Computed values

[r2SCAN+rVV10] monoclinic Hg3 K1 Se4 Tl1 [C2/m]: unit cell volume = 1032 Å³, number of formula units Z = 4
[r2SCAN meta-GGA] orthorhombic Au3 Ba1 Ga2 [Pnma]: unit cell volume = 529.0 Å³, number of atoms in the cell = 24
[r2SCAN+D3(BJ)] orthorhombic Hf1 S3 [Cmcm]: unit cell volume = 330.2 Å³, number of formula units Z = 4, volume per atom = 20.64 Å³
[r2SCAN meta-GGA] orthorhombic As3 Ca3 Ga1 [Pnma]: unit cell volume (Z = 4) = 687.4 Å³, volume per atom = 24.55 Å³
[DFT (PBEsol)] rhombohedral Si1 Sn1 [R-3m]: unit cell volume (hexagonal axes) = 319.3 Å³, number of formula units Z = 6
[PBE+U] cubic F6 Fe1 In1 Rb2 [Fm-3m]: unit cell volume = 762.8 Å³, number of atoms in the cell = 40
[DFT (PBE)] tetragonal Se1 Te1 Zn2 [P-4m2]: unit cell volume = 106.0 Å³, number of formula units Z = 1
[rev-vdW-DF2] tetragonal Nb3 Se2 [I4/mmm]: unit cell volume (10 atoms) = 194.8 Å³
[DFT (PBEsol)] rhombohedral C2 Si1 Ta1 [R3m]: unit cell volume (hexagonal axes, Z = 3) = 145.7 Å³, volume per atom = 12.14 Å³
[r2SCAN meta-GGA] orthorhombic As4 Ba2 Fe3 Ir1 [C222]: unit cell volume = 422.8 Å³, number of formula units Z = 2
[MACE-MPA-0 (machine-learned potential)] tetragonal O6 Ru1 Sn1 Sr2 [I4/m]: unit cell volume = 264.8 Å³, number of atoms in the cell = 20
[DFT (PBE)] rhombohedral Mo3 Ti1 [R-3m]: unit cell volume (hexagonal axes) = 190.4 Å³, number of formula units Z = 3
[MACE-MPA-0 (machine-learned potential)] cubic Mo7 Nb1 [Im-3m]: unit cell volume = 256.2 Å³, number of formula units Z = 2
[DFT-LDA] sinoite (Si2N2O): unit cell volume = 234.8 Å³, number of atoms in the cell = 20, volume per atom = 11.74 Å³
[r2SCAN meta-GGA] orthorhombic SrRuO3: unit cell volume (Z = 4) = 241.6 Å³
[r2SCAN+U] CuMg4O5 [C2/m]: unit cell volume (20 atoms) = 186.8 Å³